Simulation summary

AlGa₃InP₅ (R3m, #160) by DFT (r2SCAN) -> volume of the conventional unit cell (hexagonal axes) 639.8 Å³, number of formula units Z 3
CsAs2Te4 (P1) by DFT (r2SCAN) -> volume of the conventional unit cell 560.6 Å³, number of atoms in the cell 14
GaBiO₄ (Cmmm, #65) by hybrid DFT (HSE06) -> volume of the conventional unit cell 139.6 Å³, number of atoms in the cell 12
Sn₃Mg₅K₂ (I4/mmm, #139) by DFT (r2SCAN) -> volume of the conventional unit cell 576.8 Å³, number of formula units Z 2
RhAgS₂ (R3̄m, #166) by hybrid DFT (HSE06) -> volume of the conventional unit cell (hexagonal axes, Z = 3) 232.1 Å³, volume per atom 19.34 Å³
Hg₂CdMgTe₄ (P4̄2m, #111) by hybrid DFT (HSE06) -> volume of the conventional unit cell 279.5 Å³, number of formula units Z 1
Zr2PtCu (P4/mmm) by SevenNet-l3i5 (machine-learned potential) -> volume of the conventional unit cell 72.72 Å³, number of formula units Z 1
LaSeS (P21/c) by DFT (r2SCAN) -> volume of the conventional unit cell (Z = 4) 295.3 Å³, volume per atom 24.61 Å³
Ni₄Pd (C2/m, #12) by MEAM (force field) -> volume of the conventional unit cell (Z = 2) 118.3 Å³
Ti₃ZrSi₄ (Pmm2, #25) by DFT (PBEsol) -> volume of the conventional unit cell 121.8 Å³, number of formula units Z 1
NaSbSe₂ (P1̄, #2) by r2SCANh -> volume of the conventional unit cell 320.0 Å³, number of atoms in the cell 12
Sn₂CaSrO₆ (P4/mmm, #123) by DFT (r2SCAN) -> volume of the conventional unit cell (10 atoms) 132.4 Å³, volume per atom 13.24 Å³
monoclinic dicopper tin trisulfide by MACE-MPA-0 (machine-learned potential) -> volume of the conventional unit cell (24 atoms) 488.5 Å³, volume per atom 20.36 Å³
TiSn₄S₄Se₆ (P3m1, #156) by SevenNet-l3i5+D3(BJ) (machine-learned potential) -> volume of the conventional unit cell (Z = 1) 354.0 Å³, volume per atom 23.60 Å³
Ga₆ScYN₈ (C2/m, #12) by PET-OMat-S (machine-learned potential) -> volume of the conventional unit cell (32 atoms) 347.1 Å³, volume per atom 10.85 Å³
Al₆Cu₆Ti (Immm, #71) by PET-OMat-S (machine-learned potential) -> volume of the conventional unit cell (Z = 2) 360.3 Å³
Al₄Sc₃YO₁₂ (Pm, #6) by hybrid DFT (HSE06) -> volume of the conventional unit cell (20 atoms) 189.8 Å³
Sn4S2TeSe (Pm) by rVV10 -> volume of the conventional unit cell (8 atoms) 231.9 Å³
Co₂Sc₆Ge (P6̄2m, #189) by DFT (r2SCAN) -> volume of the conventional unit cell (9 atoms) 177.7 Å³
NiAl2 (I4/mmm) by DFT (r2SCAN) -> volume of the conventional unit cell 78.26 Å³, number of formula units Z 2
Pb₅SSe₂Te₂ (R3m, #160) by GFN1-xTB (tight binding) -> volume of the conventional unit cell (hexagonal axes) 809.9 Å³, number of atoms in the cell 30
Pb₂ZrTiO₆ (PZT 50/50) (R3m, #160) by SevenNet-l3i5 (machine-learned potential) -> volume of the conventional unit cell (hexagonal axes, 30 atoms) 420.0 Å³
Ba2CaF6 (Immm) by DFT (r2SCAN) -> volume of the conventional unit cell 315.9 Å³, number of atoms in the cell 18
AlGa₂P₃ (Cm, #8) by AM05 -> volume of the conventional unit cell 494.9 Å³, number of formula units Z 4
Si₂GeC (P4̄m2, #115) by DFT (PBE) -> volume of the conventional unit cell (Z = 1) 61.12 Å³
BePb3S2Se2 (R3m) by PET-OMAD-S (machine-learned potential) -> volume of the conventional unit cell (hexagonal axes, 24 atoms) 679.6 Å³, volume per atom 28.32 Å³
Ta₂As₃ (C2/m, #12) by DFT (r2SCAN) -> volume of the conventional unit cell 351.8 Å³, number of formula units Z 4
4H-lead(II) iodide by r2SCAN+D3(BJ) -> volume of the conventional unit cell (Z = 2) 258.1 Å³, volume per atom 43.02 Å³
MnWPt10 (C2/m) by DFT (r2SCAN) (remark: not the ground state) -> volume of the conventional unit cell 364.9 Å³, number of formula units Z 2
YKTe₂ (R3m, #160) by DFT (LDA) -> volume of the conventional unit cell (hexagonal axes, 12 atoms) 398.3 Å³, volume per atom 33.19 Å³
Sc₄SSe₃Te₂ (R3m, #160) by rVV10 -> volume of the conventional unit cell (hexagonal axes) 783.6 Å³, number of formula units Z 3
WNi2 (P6/mmm) by DFT (r2SCAN) -> volume of the conventional unit cell 36.20 Å³, number of atoms in the cell 3